{"compound": "Sc3MoRu4", "space_group": "P4/mmm", "method": "DFT-HSE06", "volume of the conventional unit cell (Z = 1) [Å³]": 126.2, "volume per atom [Å³]": 15.77}
{"compound": "PbCdSeTe", "space_group": "R3m", "method": "PET-MAD-S 1.6 (machine-learned potential)", "volume of the conventional unit cell (hexagonal axes, 12 atoms) [Å³]": 344.8}
{"compound": "ZrO₂", "space_group": "P2₁/m", "method": "DFT-r2SCAN", "volume of the conventional unit cell [Å³]": 70.92, "number of atoms in the cell": 6}
{"compound": "AgAsSeS", "space_group": "Pm", "method": "DFT-r2SCAN", "volume of the conventional unit cell [Å³]": 89.04, "number of formula units Z": 1}
{"compound": "TaVN₂", "space_group": "P6̄", "method": "PET-OMAD-S (machine-learned potential)", "volume of the conventional unit cell (Z = 3) [Å³]": 122.7}
{"compound": "Mg₆In₂O", "space_group": "P4/mmm", "method": "MACE-MPA-0 (machine-learned potential)", "volume of the conventional unit cell [Å³]": 175.3, "number of atoms in the cell": 9}
{"compound": "La₃Mg₂Au₃Sn", "space_group": "Amm2", "method": "DFT-r2SCAN", "volume of the conventional unit cell (Z = 2) [Å³]": 456.1}
{"compound": "NbTi₂Si₃C₆", "space_group": "P3m1", "method": "DFT-PBEsol", "volume of the conventional unit cell [Å³]": 141.5, "number of formula units Z": 1}
{"compound": "Mg3ZnSi2O8", "space_group": "Cm", "method": "DFT-HSE06", "volume of the conventional unit cell [Å³]": 244.4, "number of atoms in the cell": 28}
{"compound": "MgZn₂Te₃", "space_group": "Imm2", "method": "DFT-r2SCAN", "volume of the conventional unit cell (Z = 2) [Å³]": 363.2, "volume per atom [Å³]": 30.27}
{"compound": "WZr₂MoSe₈", "space_group": "Pmm2", "method": "rev-vdW-DF2", "volume of the conventional unit cell [Å³]": 270.6, "number of formula units Z": 1}
{"compound": "BaTiWN₄", "space_group": "I4̄", "method": "DFT-HSE06", "volume of the conventional unit cell (Z = 2) [Å³]": 266.0}
{"compound": "CdZnSeS", "space_group": "I212121", "method": "PET-OMat-S+D3(BJ) (machine-learned potential)", "volume of the conventional unit cell (16 atoms) [Å³]": 380.6}
{"compound": "Al₃BN₄", "space_group": "R3m", "method": "DFT-r2SCAN", "volume of the conventional unit cell (hexagonal axes) [Å³]": 224.0, "number of atoms in the cell": 24, "volume per atom [Å³]": 9.334}
{"compound": "NaW(O₂)F₅", "space_group": "Fmm2", "method": "r²SCAN+U+rVV10", "volume of the conventional unit cell (36 atoms) [Å³]": 578.9, "volume per atom [Å³]": 16.08}
{"compound": "zinc-blende ZnS", "method": "DFT-PBEsol", "volume of the conventional unit cell [Å³]": 153.9, "number of atoms in the cell": 8}
{"compound": "RbAuCl4", "space_group": "C2/c", "method": "revPBE", "volume of the conventional unit cell [Å³]": 914.4, "number of atoms in the cell": 24, "volume per atom [Å³]": 38.10}
{"compound": "SrCa3Sb4N4", "space_group": "Cm", "method": "DFT-r2SCAN", "volume of the conventional unit cell [Å³]": 518.0, "number of formula units Z": 2, "volume per atom [Å³]": 21.58}
{"compound": "MgOF", "space_group": "C2/m", "method": "vdW-DF-cx", "volume of the conventional unit cell [Å³]": 122.8, "number of formula units Z": 4}
{"compound": "LuHOSe", "space_group": "P2₁/m", "method": "MACE-MPA-0+D3(BJ) (machine-learned potential)", "volume of the conventional unit cell [Å³]": 122.7, "number of formula units Z": 2}
{"compound": "Ba₃AlTe₄Br", "space_group": "I4/mcm", "method": "r²SCAN+rVV10", "volume of the conventional unit cell [Å³]": 1277, "number of formula units Z": 4}
{"compound": "Ta2HSe4", "space_group": "R3m", "method": "DFT-r2SCAN", "volume of the conventional unit cell (hexagonal axes) [Å³]": 424.4, "number of atoms in the cell": 21}
{"compound": "PbSe", "space_group": "I4/m", "method": "r²SCAN+rVV10", "volume of the conventional unit cell (Z = 8) [Å³]": 535.2}
{"compound": "Ba₂PbTeO₆", "space_group": "R3̄", "method": "DFT-r2SCAN", "volume of the conventional unit cell (hexagonal axes, Z = 3) [Å³]": 487.2, "volume per atom [Å³]": 16.24}
{"compound": "Al₅As₂Sb₃", "space_group": "R3m", "method": "HISS", "volume of the conventional unit cell (hexagonal axes) [Å³]": 792.1, "number of atoms in the cell": 30}
{"compound": "K₂MnI₃Cl₃", "space_group": "Fmm2", "method": "DFT-r2SCAN", "volume of the conventional unit cell (36 atoms) [Å³]": 1186}
{"compound": "PbMg8Si7F48", "space_group": "P1", "method": "DFT-r2SCAN", "volume of the conventional unit cell (Z = 1) [Å³]": 713.0, "volume per atom [Å³]": 11.14}
{"compound": "perovskite TbScO₃", "method": "DFT-PBEsol", "volume of the conventional unit cell [Å³]": 242.4, "number of atoms in the cell": 20}
{"compound": "Sn₂Ge₅Si", "space_group": "P1", "method": "MACE-MPA-0 (machine-learned potential)", "volume of the conventional unit cell [Å³]": 206.5, "number of atoms in the cell": 8, "volume per atom [Å³]": 25.81}
{"compound": "Sn₂SeTe", "space_group": "R3̄m", "method": "PET-OMAD-S (machine-learned potential)", "volume of the conventional unit cell (hexagonal axes) [Å³]": 343.0, "number of atoms in the cell": 12}
{"compound": "Ge₃N₂P₂", "space_group": "Pm", "method": "DFT-PBE", "volume of the conventional unit cell (14 atoms) [Å³]": 230.4}
{"compound": "Al₂IClBr₄", "space_group": "P1", "method": "HSE06+D3(BJ)", "volume of the conventional unit cell [Å³]": 215.9, "number of formula units Z": 1}